DFT results

Task: estimate the DFT-r2SCAN result for the Y-Fe compound YFe3 [P6_3/mmc].
Answer: conventional cell volume (Z = 6) 378.7 Å³

Task: estimate the DFT-r2SCAN result for LaYNi2Ge4 [Amm2].
Answer: conventional cell volume (16 atoms) 294.9 Å³